- LaZn₃In (space group Cmme): r²SCAN absorption cross section per particle volume (C_abs/V) for a small sphere immersed in water, 400 to 700 nm 16 μm²/μm³, absorption cross section per particle volume (C_abs/V) for a small sphere immersed in water, 700 to 1350 nm 6.3 μm²/μm³
- MgTa₂O₆ (space group Pbcn), substitutional cerium impurity at the magnesium site: r²SCAN with HSE06 band edges no. of unpaired e⁻ (charge +2) 0.00, no. of unpaired e⁻ (charge +1) 1, no. of unpaired e⁻ (charge -2) 0.00, no. of unpaired e⁻ (charge -3) 1